Compound; Space group; Case; Functional; Remark; Result
Bi3InS6; R3m, No. 160; -; r2SCAN+rVV10 and r2SCAN; signs depend on the cell's orientation; "piezoelectric coefficient d15 -33.1 pC/N; piezoelectric coefficient d22 38.7 pC/N; piezoelectric coefficient d31 -1.1 pC/N; piezoelectric coefficient d33 -1.5 pC/N"
FeRh2Pt9; P4/mmm, No. 123; -; r²SCAN; -; "orbital-resolved DOS at EF for Fe 3d (eV⁻¹ per Fe atom) 0.38; orbital-resolved DOS at EF for Rh 4d (eV⁻¹ per Rh atom) 1.97; orbital-resolved DOS at EF for Pt 5d (eV⁻¹ per Pt atom) 1.12"
TaMn2 Laves phase; -; (10-10) slab, top layer Mn, then 2 Ta; r²SCAN; -; directionally averaged tensile surface stress -0.2 N/m
CaZnMnF6; P-31c, No. 163; -; r2SCAN+U; -; formation energy from the elements -3.21 eV atom⁻¹
Ce2GeCl2; P-3m1, No. 164; 2 GPa; HSE06+D3(BJ); doubtful; theoretical bandgap energy 0.43 eV
TiTa4Fe5; P4/mmm, No. 123; -; r²SCAN; -; DOS at the Fermi level 0.61 per eV per atom
Pb2CdSnTe4; R3m; -; HSE06; -; theoretical bandgap energy 0.43 eV
F-43m BP(110) on Fm-3m PbS(100); -; -; r2SCAN+rVV10; -; "work of separation (WoS) 0.65 J/m²; shortest nearest-neighbour distance across the interface 1.94 angstrom; interfacial dipole 1.01 eV"
Cmcm YSi(001) on P-31m SrSb2O6(10-12); -; -; r2SCAN+rVV10 with HSE06 band edges; this method failed a lab check: a barrier's change between two metals on one substrate; "n-SBH 0.22 eV; p-SBH 4.64 eV"
Rb3(AsF6)F; P4/mbm; -; r²SCAN; -; "Vzz(As) 0.91 ×10²¹ V/m²; EFG asymmetry parameter η at the As site 0.36; magnitude of the As quadrupole coupling constant 6.81 MHz; highest nuclear quadrupole resonance frequency of arsenic 3.47 MHz"
Ti2NbMo; Imm2, No. 44; -; r2SCAN with the coupling to phonons; -; electronic heat capacity coefficient γel (r2SCAN functional) 26.66 mJ/(mol K²)
Cd2Zn4S5Te; P3, No. 143; -; HSE06; -; theoretical lowest direct band-gap energy E_dir 2.652 eV